| crystal | space group | case | functional | remark | result |
|---|---|---|---|---|---|
| beta-Si3N4 | - | oxygen substituting for nitrogen | DFT (r2SCAN) | the host may rearrange around O_N(-1) | metastable acceptor level (0/−) above E_v 3.21 eV |
| ilmenite-type NaMnCl3 | - | - | r2SCAN+U | - | average Bader charge of Na 0.89 e; average Bader charge of Mn 1.47 e; average Bader charge of Cl -0.78 e |
| monoclinic Mg2VPd8 | C2/m, No. 12 | - | DFT (r2SCAN) | - | plasma energy 2.54 eV; Fermi velocity v_F (rms) 2.60 ×10⁵ m/s; resistivity–mean free path product (ρλ) 23.0 ×10⁻¹⁶ Ω m²; lowest Drude plasma frequency 2.30 eV; largest intraband plasma frequency 2.81 eV; figure of merit ρλ along the optimal transport axis 19.0 ×10⁻¹⁶ Ω m² |
| rhombohedral Pd2AgAu | R3m, No. 160 | - | DFT (r2SCAN) | - | bare Drude plasma energy 5.55 eV; lowest principal unscreened plasma frequency 4.77 eV; localised surface plasmon Q factor (−ε_1/ε_2) for 633 nm light 0.78; solar absorptance of an opaque sample 30 %; visible transmittance T_vis at a film thickness of 10 nm 29 %; hyperbolic window width 0.00 eV |
| cubic BAs (110) with a tetragonal TiAl (101) overlayer | - | - | r2SCAN+rVV10 with HSE06 band edges | this method failed a lab check: a barrier's change between two metals on one substrate | Schottky barrier to the conduction band 1.11 eV; Schottky barrier to the valence band 0.645 eV |
| amorphous Zr65Cu35 | - | - | DFT (r2SCAN) | a learned potential made the glass; not converged | absolute Seebeck coefficient at room temperature 3.0 uV/K |
| orthorhombic RbLaF4 | Pnma, No. 62 | hole transport | r2SCAN + SOC | The holes are so heavy that they may hop rather than move in bands, which the calculation assumes | Seebeck coefficient (1e+18 cm⁻³ doping, 600 K) 871 uV/K; Seebeck coefficient (1e+19 cm⁻³ doping, 600 K) 672 uV/K; Seebeck coefficient (1e+20 cm⁻³ doping, 600 K) 474 uV/K; Seebeck coefficient (1e+21 cm⁻³ doping, 600 K) 275 uV/K |
| hexagonal MgNi3Rh3P4 | P-6m2, No. 187 | - | DFT (r2SCAN) | - | maximum ρλ over the transport axes 20.1 ×10⁻¹⁶ Ω m² |
| MgNiP2O7 | P-1 | - | r2SCAN+U | - | second-order elastic constant C11 156 GPa; second-order elastic constant C12 88.5 GPa; second-order elastic constant C13 85.3 GPa; second-order elastic constant C22 279 GPa; second-order elastic constant C23 72.0 GPa; second-order elastic constant C33 205 GPa |
| monoclinic AuO | P21/c, No. 14 | - | DFT (r2SCAN) | - | calculated bandgap 0.3 eV |
| orthorhombic AgB3O5 | Pna21, No. 33 | - | DFT (r2SCAN) | - | K/G 2.23; longitudinal sound velocity 6.90 km/s; shear-wave speed c_s 3.66 km/s; average speed of sound 4.09 km/s; T_D 579 K; minimum lattice contribution to the thermal conductivity 1.8 W m-1 K-1 |
| cubic TaIr3 (111)/hexagonal Cr2AlC (0001) | - | - | r2SCAN+rVV10 | - | work of separation W_sep 6.39 J/m²; closest atomic contact across the interface 2.61 Å; ΔΦ (TaIr3 relative to Cr2AlC) 0.61 eV |
| rhombohedral YInO3(01-12) | R-3, No. 148 | - | r2SCAN+rVV10 | - | surface energy 1.4 J/m² |
| orthorhombic Ag3VSe2S2 | Cmm2, No. 35 | - | DFT (r2SCAN) | - | refractive index for light polarized along the a axis 2.408; refractive index n_b (E ∥ b) 2.467; index of refraction for c-polarized light 2.414 |
| Na2CuMnO4 | P2/m | - | hybrid DFT (HSE06) | - | calculated bandgap 1.9 eV |
| BaCoO2 | P3121 | - | r2SCAN+U | - | magnitude of C_Q(Co) 44.9 MHz; Co NQR frequency ν_NQR (highest line) 8.84 MHz; O-site V_zz 5.84 ×10²¹ V/m²; η of the EFG at O 0.29; magnitude of C_Q(O) 3.62 MHz; O NQR frequency ν_NQR (highest line) 1.07 MHz |
| LuScTe2BrCl | Pmm2 | +3% biaxial strain in the (001) plane, other dimensions held | rVV10 | - | lowest zone-centre optic mode frequency (negative when imaginary) 48.26 cm^-1 |
| orthorhombic Cs3IO5 | Cmcm, No. 63 | sulfur substituting for oxygen, Wyckoff position 8g (0.19, 0.75, 0.25) | hybrid DFT (HSE06) | - | donor level (+/0) above E_v 1.69 eV; donor level (+/0) below E_c 2.29 eV |
| tetragonal V2Pb | I4/mmm, No. 139 | lattice fixed to that of Ta2Pb | DFT (LDA) | without LO-TO splitting | ω_max(Γ) 190 cm^-1 |
| orthorhombic LaAgAu2 | Pmmn, No. 59 | - | DFT (r2SCAN) | - | plasma energy 4.12 eV; Fermi velocity v_F (rms) 5.83 ×10⁵ m/s; resistivity–mean free path product (ρλ) 18.1 ×10⁻¹⁶ Ω m²; lowest Drude plasma frequency 3.08 eV; largest intraband plasma frequency 4.83 eV; figure of merit ρλ along the optimal transport axis 13.9 ×10⁻¹⁶ Ω m² |
| orthorhombic ordered Cd0.25Zn0.75O | Pmn21, No. 31 | fluorine substituting for oxygen, 2a position with (x, y, z) = (0, 0.8, 0.13) | r2SCAN with HSE06 band edges | further charges may be stable | donor level (+/0) above E_v 1.96 eV; donor level (+/0) below E_c 0.02 eV |
| tetragonal Ca2Mn2Si2C | I4/mmm, No. 139 | - | r2SCAN+rVV10 | - | nearest-neighbour bond length d(Mn–C) 2.02 Å; nearest-neighbour bond length d(Ca–C) 2.52 Å; nearest-neighbour bond length d(Mn–Si) 2.60 Å |
| tetragonal Ca2Cu | I4/mmm, No. 139 | - | hybrid DFT (HSE06) | doubtful | electronic density of states near the Fermi level (within about 0.2 eV) 0.722 states/eV per atom |
| monoclinic In2Si2O7 | C2/m, No. 12 | nitrogen substituting for oxygen, 8j site at (0.23, 0.16, 0.22), most favorable growth conditions for the defect | r2SCAN with HSE06 band edges | further charges may be stable | formation energy (charge +1, Fermi level at VBM) 1.40 eV; formation energy (charge 0, Fermi level at VBM) 2.60 eV; formation energy (charge -1, Fermi level at VBM) 5.51 eV |